crystal	space group	case	theory	remark	result
KVBr6	F-43m	-	GGA-PBEsol	-	Poisson's ratio (Hill average) 0.409; longitudinal speed of sound in a polycrystal 1.916 km/s; transverse speed of sound in a polycrystal 0.750 km/s; elastic Debye temperature 79.76 K
C10H20I2Si2	P-1	-	r2SCAN+rVV10	-	electron density of states mass 7.8 m_e; effective density of conduction states at 300 K 5.5e+20 per cm³; distance to the next conduction band 0.05 eV; hole mass 2.8 m_e; hole density of states mass 3.7 m_e; effective density of valence states at 300 K 1.8e+20 per cm³
ZrV2S4Se2	P-3m1	-2.25% biaxial strain in the (0001) plane	rVV10	without LO-TO splitting	highest zone-center phonon frequency 375 cm-1
AuGa3Sc2	No. 156	-	GGA-PBEsol	-	volume 17.8 Å³/atom
La3S2Te2	No. 12	-	r²SCAN	-	volume 33.4 Å³/atom
Ca3Rh2Au	P4/mmm	-	r²SCAN	-	unscreened plasma energy of free electrons 4.62 eV; least unscreened plasma energy over polarisations 4.05 eV; lowest plasmon 10.27 eV; plasmonic quality −ε1/ε2 at 633 nm 0.71; sunlight absorbed by an opaque piece 34 %; daylight through a 10 nm film 37 %
orthorhombic CoB (110)/cubic SnTe (100) junction	-	-	r2SCAN+rVV10	-	shortest distance across 2.22 Å; interface dipole 0.964 eV
Se8Ta2Te	No. 97	-	r2SCAN+rVV10	-	mean Bader charge (Ta) 1.73 e; mean Bader charge (Te) -0.04 e; mean Bader charge (Se) -0.43 e